r2SCAN predicts that tetragonal Y2RuPtC (P4/mmm) has a states at the Fermi level of 0.43 per eV per atom.

HSE06 predicts that orthorhombic Mn2WSi (Ama2) has a volume of 12.0 Å³/atom.

r2SCAN gives orthorhombic magnesium orthosilicate (Cmc2_1) (at 600 K) a frequency below which heat is carried in 100 nm grains (50%) of 156 cm-1 and a frequency below which heat is carried in 100 nm grains (90%) of 484 cm-1.

r2SCAN gives monoclinic PbSnSSe (P2/m) (+0.8% biaxial strain in the (010) plane) a lattice constant a of 7.407 Å, a lattice constant b of 4.216 Å, a lattice constant c of 7.410 Å, a density of 6.652 g/cm³, a mean distance to the nearest neighbour of 2.987 Å and a shortest distance from S to its first shell of neighbours of 2.970 Å.

r²SCAN+rVV10 predicts that trigonal ordered Hg0.5Cd0.5S (P3m1) has a nearest neighbours (Cd–S) of 2.53 Å and a nearest neighbours (Hg–S) of 2.55 Å.

r²SCAN+rVV10 predicts that ThP (100) [Fm-3m] on a NiSi (001) [Pnma] substrate, lattice match 4 has a work of separation of 1.99 J/m², a shortest distance across of 2.34 Å and a contact potential of -1.72 eV.

r2SCAN predicts that TlCu3S2 (P-3m1) has a mean lattice thermal conductivity at 300 K of 0.857 W/(m K), a lattice thermal conductivity across the c axis at 300 K of 1.075 W/(m K), a lattice thermal conductivity along the c axis at 300 K of 0.420 W/(m K) and a mean lattice thermal conductivity at 300 K with a single isotope of each element of 0.860 W/(m K).

HSE06 gives orthorhombic Rb2MgTlSb2 (Ibam) a computed band gap of 0.00 eV.